{"formula": "Nb3PdCu", "sg": "I4mm", "xc": "r2SCAN", "shear modulus [GPa]": 65.5, "Young's modulus [GPa]": 176, "Poisson ratio": 0.34, "density [g/cm³]": 9.20, "hydrostatic bulk modulus [GPa]": 183, "universal anisotropy index": 0.16}
{"formula": "Ni9O10", "sg": "P-1", "xc": "r2SCAN", "bulk modulus [GPa]": 196}
{"formula": "GeNb2O6", "sg": "Cc", "xc": "r2SCAN", "elastic constant (C11) [GPa]": 195, "elastic constant (C12) [GPa]": 79.0, "elastic constant (C13) [GPa]": 57.3, "elastic constant (C22) [GPa]": 199, "elastic constant (C23) [GPa]": 82.9, "elastic constant (C33) [GPa]": 188}
{"formula": "ScZrB4", "sg": "Immm", "xc": "r2SCAN", "mean Bader charge (Sc) [e]": 1.58, "mean Bader charge (Zr) [e]": 1.67, "mean Bader charge (B) [e]": -0.81}
{"formula": "CuMg2(PO4)2", "sg": "P-1", "case": "(010) surface, terminated by a half-occupied layer of Cu over O, from the bulk band edges", "xc": "HSE06", "surface electron affinity [eV]": 3.97}
{"formula": "Rb3SbSe4", "sg": "Pnma", "xc": "r²SCAN+rVV10", "density [g/cm³]": 4.04, "energy above competing phases [meV/atom]": -32, "cohesive energy [eV/atom]": 3.04}
{"formula": "GaAlBP3", "sg": "Cm", "xc": "PBEsol", "lowest optical phonon at the zone centre (negative if imaginary) [cm⁻¹]": 116.0}
{"formula": "Ga2Al2N3P", "sg": "Cm", "xc": "PBEsol", "density of states within about 0.2 eV of the Fermi level [states/eV per atom]": 0.034}
{"formula": "Y4Se7", "sg": "P-42m", "xc": "r2SCAN", "absorption of a small sphere in water (400 to 700 nm) [μm²/μm³]": 4.9, "absorption of a small sphere in water (700 to 1350 nm) [μm²/μm³]": 20}
{"formula": "SrZnCu2As2", "sg": "P-3m1", "xc": "PBEsol", "lowest optical phonon at the zone centre (negative if imaginary) [cm⁻¹]": 46.65}
{"formula": "LiCu2O2", "sg": "Pnma", "xc": "r2SCAN", "bulk modulus [GPa]": 101}
{"formula": "kyawthuite (BiSbO4)", "sg": "C2/c", "case": "Sn_Bi", "xc": "r²SCAN with HSE06 band edges", "emission width at 300 K (hole capture at charge -1) [eV]": 0.54}